Computed values

tetragonal Mg7 Pt9 (No. 123) by r2SCAN meta-GGA => conventional cell volume 246.6 Å³, number of atoms in the cell 16
monoclinic Pb2 S1 Se1 (No. 12) by PET-OMAD-S (machine-learned potential) => cell volume V 216.4 Å³, number of formula units Z 2
tetragonal Al4 Co2 Ta1 Ti1 (No. 99) by r2SCAN meta-GGA => cell volume (8 atoms) 115.0 Å³, volume per atom 14.38 Å³
LaYO2Te (I4mm) by TM => cell volume 204.0 Å³, number of formula units Z 2, volume per atom 20.40 Å³
GaBP2 (P-4m2) by DFT (PBEsol) => volume of the conventional unit cell (Z = 1) 61.89 Å³, volume per atom 15.47 Å³
BaSr2Nb6F20 (Cc) by r2SCAN meta-GGA => unit cell volume 1916 Å³, number of formula units Z 4
tetragonal Al1 La1 Si1 (No. 109) by DFT (PBE) => cell volume V (12 atoms) 274.5 Å³
hexagonal B1 Nb3 Re3 Si2 (No. 189) by r2SCAN meta-GGA => cell volume V (9 atoms) 125.9 Å³
tetragonal Hf1 Nb1 Pb2 Se6 (No. 123) by optB86b-vdW => unit cell volume 268.8 Å³, number of formula units Z 1, volume per atom 26.88 Å³
monoclinic Li2 Mo1 O6 Te1 (No. 14) by SCAN => unit cell volume 484.0 Å³, number of atoms in the cell 40
Y3Pd7Au2 (Cmmm) by r2SCAN meta-GGA => unit cell volume 421.2 Å³, number of formula units Z 2, volume per atom 17.55 Å³
LaNiBN (P4/nmm) by PET-MAD-S 1.6 (machine-learned potential) => unit cell volume (Z = 2) 103.1 Å³